Calculated properties

WZn12 (#204) by r2SCAN+rVV10 → volume 15.0 Å³/atom
Mg2Ag6Zn3 (#12) by r2SCAN → wavelength (dip in reflectance) 530 nm, reflectance (dip in reflectance) 67 %